Computed values

1. LaSc₂Pd₄Zn (space group R3̄m): r²SCAN reflectance (450 nm) 40 %, reflectance (550 nm) 40 %, reflectance (633 nm) 60 %, reflectance (650 nm) 63 %
2. YPdGa (space group P6̄m2): r²SCAN reflectance (450 nm) 45 %, reflectance (550 nm) 64 %, reflectance (633 nm) 65 %, reflectance (650 nm) 65 %
3. SrPdGa (space group Pbcm): r²SCAN reflectance (450 nm) 56 %, reflectance (550 nm) 62 %, reflectance (633 nm) 62 %, reflectance (650 nm) 61 %
4. La₆C₂NCl₃ (space group C2/m): r²SCAN reflectance (450 nm) 19 %, reflectance (550 nm) 17 %, reflectance (633 nm) 23 %, reflectance (650 nm) 25 %
5. ZrNb2Al5 (space group I4/mmm): r²SCAN reflectance (450 nm) 53 %, reflectance (550 nm) 51 %, reflectance (633 nm) 54 %, reflectance (650 nm) 54 %
6. CaY₃Zn₂ (space group P4/mmm): r²SCAN reflectance (450 nm) 45 %, reflectance (550 nm) 54 %, reflectance (633 nm) 56 %, reflectance (650 nm) 56 %
7. Ca₂CuSn₂ (space group C2/m): r²SCAN reflectance (450 nm) 51 %, reflectance (550 nm) 49 %, reflectance (633 nm) 52 %, reflectance (650 nm) 51 %
8. LaPd₂Si₂ (space group P4/nmm): r²SCAN reflectance (450 nm) 44 %, reflectance (550 nm) 45 %, reflectance (633 nm) 51 %, reflectance (650 nm) 52 %
9. SrRu₂Ge₂ (space group Fddd): r²SCAN reflectance (450 nm) 46 %, reflectance (550 nm) 43 %, reflectance (633 nm) 42 %, reflectance (650 nm) 42 %
10. La2Y (space group P-3m1): r²SCAN reflectance (450 nm) 66 %, reflectance (550 nm) 64 %, reflectance (633 nm) 65 %, reflectance (650 nm) 65 %
11. HfNi₂B₄ (space group Immm): r²SCAN reflectance (450 nm) 42 %, reflectance (550 nm) 49 %, reflectance (633 nm) 54 %, reflectance (650 nm) 55 %
12. Zr₄CO (space group P2/m): r²SCAN reflectance (450 nm) 41 %, reflectance (550 nm) 46 %, reflectance (633 nm) 49 %, reflectance (650 nm) 49 %
13. Ta₅W₃ (space group Cmmm): r²SCAN reflectance (450 nm) 48 %, reflectance (550 nm) 46 %, reflectance (633 nm) 50 %, reflectance (650 nm) 52 %
14. Ta₂Si (space group I4/mcm): r²SCAN reflectance (450 nm) 51 %, reflectance (550 nm) 51 %, reflectance (633 nm) 50 %, reflectance (650 nm) 50 %
15. Sc5Rh6In (space group Immm): r²SCAN reflectance (450 nm) 32 %, reflectance (550 nm) 43 %, reflectance (633 nm) 55 %, reflectance (650 nm) 56 %
16. CaAu₄Zn (space group Cmcm): r²SCAN reflectance (450 nm) 64 %, reflectance (550 nm) 75 %, reflectance (633 nm) 78 %, reflectance (650 nm) 78 %
17. Sm₃TiSb₅ (space group P6₃/mcm): r2SCAN+rVV10 reflectance (450 nm) 49 %, reflectance (550 nm) 51 %, reflectance (633 nm) 54 %, reflectance (650 nm) 53 %
18. BaRhAsF (space group P4/nmm): r²SCAN reflectance (450 nm) 30 %, reflectance (550 nm) 38 %, reflectance (633 nm) 32 %, reflectance (650 nm) 30 %
19. Pd2ZnIn4 (space group R-3m): r²SCAN reflectance (450 nm) 74 %, reflectance (550 nm) 70 %, reflectance (633 nm) 77 %, reflectance (650 nm) 78 %
20. Ti₄TaNi₅Sn₅ (space group R3m): r²SCAN reflectance (450 nm) 51 %, reflectance (550 nm) 54 %, reflectance (633 nm) 54 %, reflectance (650 nm) 54 %
21. La₃InTe₂ (space group Immm): r2SCAN+rVV10 reflectance (450 nm) 22 %, reflectance (550 nm) 35 %, reflectance (633 nm) 39 %, reflectance (650 nm) 40 %
22. Sc₂Si (space group P4/nmm): r²SCAN reflectance (450 nm) 51 %, reflectance (550 nm) 53 %, reflectance (633 nm) 53 %, reflectance (650 nm) 51 %
23. Au₇Zn₅ (space group C2/m): r²SCAN reflectance (450 nm) 66 %, reflectance (550 nm) 71 %, reflectance (633 nm) 76 %, reflectance (650 nm) 77 %
24. Mn₂CoB₂ (space group P4/mbm): r²SCAN reflectance (450 nm) 49 %, reflectance (550 nm) 52 %, reflectance (633 nm) 53 %, reflectance (650 nm) 54 %